Formula	Functional	Remark	ΦBn [eV]	ΦBp [eV]
Y5Si3 (10-10) (P6_3/mcm)/HfO2 (100) (P4_2/nmc) interface	r2SCAN+rVV10 with HSE06 band edges	this method failed a lab check: a barrier's change between two metals on one substrate	1.16	5.15
MoP2 (010) (Cmc2_1)/Ca2SiO4 (110) (Pnma) interface	r2SCAN+rVV10 with HSE06 band edges	this method failed a lab check: a barrier's change between two metals on one substrate	4.99	0.94